DFT results

TASK run on AuMgCsS2 in Cmme finished: mean electron effective mass = 0.48 m_e